Calculated properties

Ac2MnO4 [I4/mmm], double counting: following, kelvin: 600 by PBEsol+DMFT at 600 K -> magnetic-ion contribution to the states at the poorer edge of that gap 0.0 %
distorted infinite-layer CaFeO2, double counting: following, kelvin: 600 by PBEsol+DMFT at 600 K -> magnetic-ion contribution to the states at the poorer edge of that gap 79 %